Ba4PuS6 (space group #167) by r2SCAN+rVV10 -> electrons per atom (filled shells, Ba 5p) 6.0, band centre from the valence band top (filled shells, Ba 5p) -12.12 eV, electrons per atom (filled shells, Pu 6d) 2.6, electrons per atom (filled shells, Pu 5f) 5.1, band centre from the valence band top (filled shells, Pu 5f) -1.05 eV, electrons per atom (filled shells, S 3p) 5.1
HfTiFe2 (space group P4/mmm) by r²SCAN -> electrons per atom (filled shells, Hf 5d) 3.2, band centre from the Fermi level (filled shells, Hf 5d) -2.85 eV, electrons per atom (filled shells, Ti 3d) 2.9, band centre from the Fermi level (filled shells, Ti 3d) -2.41 eV, electrons per atom (filled shells, Fe 3d) 7.0, band centre from the Fermi level (filled shells, Fe 3d) -2.02 eV
Sc5Pd6In (space group #71) by r²SCAN -> electrons per atom (filled shells, Sc 3d) 1.7, band centre from the Fermi level (filled shells, Sc 3d) -2.50 eV, electrons per atom (filled shells, Pd 4d) 9.3, band centre from the Fermi level (filled shells, Pd 4d) -3.62 eV, electrons per atom (filled shells, In 5s) 1.2, band centre from the Fermi level (filled shells, In 5s) -6.14 eV
Li4MnU3Se8 (space group #166) by r²SCAN -> electrons per atom (filled shells, Mn 3d) 5.3, band centre from the Fermi level (filled shells, Mn 3d) -3.95 eV, electrons per atom (filled shells, U 6d) 2.2, electrons per atom (filled shells, U 5f) 3.0, band centre from the Fermi level (filled shells, U 5f) -0.83 eV, electrons per atom (filled shells, Se 4p) 4.7
MgCuZn3 (space group #63) by r²SCAN -> electrons per atom (filled shells, Cu 3d) 9.8, band centre from the Fermi level (filled shells, Cu 3d) -3.59 eV, electrons per atom (filled shells, Zn 3d) 10, band centre from the Fermi level (filled shells, Zn 3d) -7.76 eV
La2NiRhSn4 (space group #38) by r²SCAN -> electrons per atom (filled shells, La 5d) 2.1, band centre from the Fermi level (filled shells, La 5d) -2.22 eV, electrons per atom (filled shells, La 4f) 0.2, band centre from the Fermi level (filled shells, La 4f) -1.52 eV, electrons per atom (filled shells, Ni 3d) 8.9, band centre from the Fermi level (filled shells, Ni 3d) -1.92 eV
Zr2Cr4Ni3C3 (space group #15) by r²SCAN -> electrons per atom (filled shells, C 2p) 3.2, band centre from the Fermi level (filled shells, C 2p) -4.41 eV
CaMgIr4 (space group #216) by r²SCAN -> electrons per atom (filled shells, Ir 5d) 8.1, band centre from the Fermi level (filled shells, Ir 5d) -2.94 eV